DFT results

With optB88-vdW, we obtain for Sr3CaZn2N4 (Amm2, No. 38) (remark: doubtful: it includes the strain energy of another functional's geometry) an excess enthalpy over a mechanical mixture of I4/mmm Ca2ZnN2 and I4/mmm Sr2ZnN2 of 21.00 meV per atom.